Within r2SCAN meta-GGA, C7Ta8 in P-3m1 is found to have a cell volume of 174.9 Å³ and a number of atoms in the cell of 15.

Within DFT (PBEsol), Al2Ni4TiZr in P4/mmm is found to have a volume of the unit cell (8 atoms) of 105.1 Å³ and a volume per atom of 13.13 Å³.

Within r2SCAN meta-GGA, In2Sn2Te5 in P-3m1 is found to have a unit cell volume of 293.8 Å³, a number of atoms in the cell of 9 and a volume per atom of 32.64 Å³.

Within PBE+D3(BJ), PtS2 in P-3m1 is found to have a cell volume V (3 atoms) of 51.85 Å³.

beta-O3Te was studied in DFT (PBEsol), where its conventional cell volume (hexagonal axes) equals 280.3 Å³, its number of formula units Z equals 6 and its volume per atom equals 11.68 Å³.

K2PdTe2 in Immm was studied in PET-OMat-S (machine-learned potential), where its volume of the conventional unit cell (Z = 2) equals 334.7 Å³ and its volume per atom equals 33.47 Å³.

Au2Er in I4/mmm was studied in HSE06 hybrid DFT, where its volume of the conventional unit cell (6 atoms) equals 121.9 Å³ and its volume per atom equals 20.31 Å³.

Within HSE06 hybrid DFT, Na2O3S in P-3 is found to have a unit-cell volume (12 atoms) of 159.5 Å³ and a volume per atom of 13.29 Å³.

Within r2SCAN meta-GGA, CsCl-type CdLa in Pm-3m is found to have a volume of the unit cell of 60.79 Å³, a number of atoms in the cell of 2 and a volume per atom of 30.39 Å³.

Pt3P4 in Cc was studied in r2SCAN+rVV10, where its unit-cell volume equals 2188 Å³ and its number of atoms in the cell equals 140.

VIr in Cmcm was studied in r2SCAN meta-GGA, where its volume of the unit cell equals 218.7 Å³, its number of atoms in the cell equals 16 and its volume per atom equals 13.67 Å³.

MnCr2SnO6 in R3 was studied in rigid-ion Morse (force field), where its unit cell volume (hexagonal axes) equals 325.6 Å³ and its number of formula units Z equals 3.

InN7P4 in Pmn21 was studied in r2SCAN meta-GGA, where its unit-cell volume equals 284.6 Å³ and its number of formula units Z equals 2.

Na3LuTiO5 in C2 was studied in HSE06 hybrid DFT, where its unit cell volume (Z = 4) equals 482.4 Å³.

Sb2Te5 in C2/m was studied in DFT-LDA, where its unit cell volume equals 452.5 Å³ and its number of formula units Z equals 2.

Mo3ReS8 in Pmm2 was studied in GFN1-xTB (tight binding) (remark: doubtful: it relaxed to a cell whose proportions differ from the given one's by over 8%), where its unit cell volume (Z = 1) equals 212.9 Å³.